- Bi4As2Se3S in Cm: MACE-MPA-0 (machine-learned potential) volume of the unit cell 570.0 Å³, number of formula units Z 2
- CO2-I: DFT-LDA unit cell volume (12 atoms) 148.6 Å³
- CdTe2Zn in #160: PW91 conventional cell volume (hexagonal axes) 401.6 Å³, number of formula units Z 3, volume per atom 33.47 Å³
- Zr4Cr2IrRh in P4/mmm: GGA-PBEsol unit cell volume 134.5 Å³, number of formula units Z 1, volume per atom 16.82 Å³
- CuIn2Al3O8 in Cm: DFT-LDA volume of the conventional unit cell 301.0 Å³, number of formula units Z 2
- HfTa3W2 in #123: HSE12 cell volume 107.6 Å³, number of formula units Z 1
- WHfO4 in P213: r²SCAN cell volume V 244.1 Å³, number of atoms in the cell 24
- WAs2 in C2/m: OFR2 cell volume 202.5 Å³, number of formula units Z 4
- Ga4InP5 in #82: PET-OMat-S+D3(BJ) (machine-learned potential) volume of the unit cell (20 atoms) 422.9 Å³, volume per atom 21.14 Å³
- Rh3Ni in P-6m2: PET-OMAD-S (machine-learned potential) volume of the conventional unit cell 51.25 Å³, number of formula units Z 1
- MgPt4Ti3 in #166: r²SCAN unit-cell volume (hexagonal axes) 385.4 Å³, number of formula units Z 3
- MgO4Te in #63: r²SCAN conventional cell volume 317.3 Å³, number of atoms in the cell 24
- B4Mo4Ru in #12: r²SCAN conventional cell volume 193.9 Å³, number of atoms in the cell 18, volume per atom 10.77 Å³
- AsLaO4 in #141: r²SCAN conventional cell volume (24 atoms) 359.8 Å³
- HfTi2Ru3 in P4/mmm: r²SCAN unit cell volume (6 atoms) 91.44 Å³
- CoPd3GeSi3 in Pm: GGA-PBEsol unit cell volume 112.3 Å³, number of formula units Z 1